We ran DFT (r2SCAN) on SnBiPo [No. 129] (wavelength: 250, thickness: 10) and found that its b* color value (+ yellow, − blue) is -1, its chroma C* is 1, its planar-surface αs is 15 %, its daylight transmittance at a film thickness of 10 nm is 19 %, its spectral width of the hyperbolic region is 0.00 eV and its difference in reflectivity between polarization directions at a wavelength of 250 nm is 13 points.

We ran DFT (r2SCAN) on Th2RhAu [P21/m] (wavelength: 633, thickness: 10) and found that its b* color value (+ yellow, − blue) is 5, its chroma C* is 5, its planar-surface αs is 39 %, its daylight transmittance at a film thickness of 10 nm is 29 %, its spectral width of the hyperbolic region is 0.00 eV and its difference in reflectivity between polarization directions at a wavelength of 633 nm is 9 points.